formula & space group & theory & result \\
\hline
Zr2AgCu & P4mm & HSE & volume of the unit cell 75.36 Å³; number of formula units Z 1 \\
tetragonal Sn$_{3}$HgMg$_{4}$S$_{6}$Te$_{2}$ & I4mm & r²SCAN & volume of the unit cell 785.3 Å³; number of formula units Z 2; volume per atom 24.54 Å³ \\
Co5Al & Amm2 & EAM (force field) & volume of the unit cell (12 atoms) 142.1 Å³ \\
c-silicon & - & GGA-PBEsol & volume of the unit cell 161.0 Å³; number of atoms in the cell 8 \\
rhombohedral Mn$_{2}$CrGaO$_{6}$ & R3 & r²SCAN & volume of the unit cell (hexagonal axes, Z = 3) 297.7 Å³ \\
IrNi3CuAl5 & P4mm & SevenNet-0 (machine-learned potential) & volume of the unit cell (10 atoms) 127.6 Å³ \\
tetragonal CeNi$_{2}$Si$_{2}$ & I4/mmm & r²SCAN & volume of the unit cell (10 atoms) 153.6 Å³ \\
monoclinic Al$_{3}$B$_{3}$N$_{5}$Sb & Cm & PET-MAD-S 1.6 (machine-learned potential) & volume of the unit cell (24 atoms) 266.0 Å³ \\
orthorhombic BaVO$_{3}$Cl & Pnma & r2SCAN+rVV10 & volume of the unit cell (24 atoms) 400.6 Å³ \\
monoclinic K$_{4}$As$_{2}$O$_{7}$Br$_{2}$ & C2 & r²SCAN & volume of the unit cell (Z = 2) 640.5 Å³ \\
tetragonal BeZnPb$_{2}$N$_{4}$ & I$\bar{4}$ & PET-MAD-S 1.6+D3(BJ) (machine-learned potential) & volume of the unit cell 209.8 Å³; number of formula units Z 2; volume per atom 13.11 Å³ \\
Ti2N & Pmmn & r2SCAN+SOC & volume of the unit cell 74.84 Å³; number of atoms in the cell 6 \\
orthorhombic LiZnF$_{3}$ & Cmcm & GGA-PBE & volume of the unit cell 215.6 Å³; number of formula units Z 4 \\
Dy6C3S2 & C2/m & r²SCAN & volume of the unit cell (Z = 2) 444.0 Å³ \\
Li4SiBr8 & P-42m & r²SCAN & volume of the unit cell (13 atoms) 346.1 Å³; volume per atom 26.62 Å³ \\
monoclinic CaAgO$_{2}$ & C2/m & r²SCAN & volume of the unit cell 109.6 Å³; number of atoms in the cell 8 \\